DFT results

## Ru₂GeSi (space group P4/mmm)
DFT (PBE) results
lowest optical phonon at the zone centre (negative if imaginary): 109.6 cm⁻¹

## AuLi (space group P6₃/mmc)
SevenNet-l3i5 (machine-learned potential) results
lowest optical phonon at the zone centre (negative if imaginary): 71.90 cm⁻¹

## W₂Nb (space group P-3m1), on the lattice of W2Mo
DFT (PBEsol) results
lowest optical phonon at the zone centre (negative if imaginary): 162.6 cm⁻¹
resistivity from phonons at 300 K (in the basal plane): 3.166 μΩ cm
resistivity from phonons at 300 K (along c): 3.259 μΩ cm
electron-phonon coupling constant λ: 0.202
electrons' mean free path at 300 K: 24.99 nm

## YAlN₂ (space group P3m1), at 3 GPa
DFT (PBEsol) results
lowest optical phonon at the zone centre (negative if imaginary): 168.1 cm⁻¹
mean lattice thermal conductivity at 300 K: 25.31 W/(m K)
lattice thermal conductivity across the c axis at 300 K: 27.36 W/(m K)
lattice thermal conductivity along the c axis at 300 K: 21.20 W/(m K)
mean lattice thermal conductivity at 300 K with a single isotope of each element: 25.32 W/(m K)

## wurtzite mercuric telluride
DFT (PBEsol) results
lowest optical phonon at the zone centre (negative if imaginary): 17.70 cm⁻¹

## cubic dimagnesium germanide
SCAN results
lowest optical phonon at the zone centre (negative if imaginary): 218.9 cm⁻¹

## RhPtTi₂ (space group P4/mmm)
DFT (PBEsol) results
lowest optical phonon at the zone centre (negative if imaginary): 112.0 cm⁻¹

## Ti2CuAl (space group P4/mmm)
MACE-MPA-0 (machine-learned potential) results
lowest optical phonon at the zone centre (negative if imaginary): 151.5 cm⁻¹

## GaAl₂P₂As (space group I-4m2)
SCAN results
lowest optical phonon at the zone centre (negative if imaginary): 103.0 cm⁻¹

## hexagonal rhenium diboride (space group P6₃/mmc)
DFT (r2SCAN) results
lowest optical phonon at the zone centre (negative if imaginary): 153.1 cm⁻¹

## Ca3NSb (space group Pm-3m), -1% biaxial strain in the (111) plane
DFT (PBEsol) results
lowest optical phonon at the zone centre (negative if imaginary): 104.8 cm⁻¹
mean lattice thermal conductivity at 300 K: 6.589 W/(m K)
lattice thermal conductivity across the c axis at 300 K: 6.708 W/(m K)
lattice thermal conductivity along the c axis at 300 K: 6.350 W/(m K)
mean lattice thermal conductivity at 300 K with a single isotope of each element: 6.711 W/(m K)

## TiTaNb₂C₄ (space group P4/mmm)
DFT (r2SCAN) results
lowest optical phonon at the zone centre (negative if imaginary): 177.8 cm⁻¹

## gallium(III) nitride, -2% uniaxial strain along [0001]
DFT (PBEsol) results
lowest optical phonon at the zone centre (negative if imaginary): 138.5 cm⁻¹
mean lattice thermal conductivity at 300 K: 235.8 W/(m K)
lattice thermal conductivity across the c axis at 300 K: 235.6 W/(m K)
lattice thermal conductivity along the c axis at 300 K: 236.1 W/(m K)
mean lattice thermal conductivity at 300 K with a single isotope of each element: 318.0 W/(m K)
measured: GaN (P63mc): thermal conductivity 2 W/(cm K) (single crystal, 1e+18 carriers per cm³, in the basal plane, 298 K, n-type, laser flash), thermal conductivity 2 W/(cm K) (single crystal, 1e+18 carriers per cm³, along c, 298 K, n-type, laser flash); unstrained GaN (wurtzite, P63mc): thermal conductivity 2.3 W/(cm K)

## LiAgF₂ (space group P4/mmm)
DFT (PBEsol) results
lowest optical phonon at the zone centre (negative if imaginary): -205.5 cm⁻¹

## ScAlN2 (space group P-4m2), -2.4% biaxial strain in the (001) plane, other dimensions held
PET-MAD-S 1.6+D3(BJ) (machine-learned potential) results
lowest optical phonon at the zone centre (negative if imaginary): 277.2 cm⁻¹

## SnGe4Pb (space group I-4m2)
PET-OMAD-S (machine-learned potential) results
lowest optical phonon at the zone centre (negative if imaginary): 35.71 cm⁻¹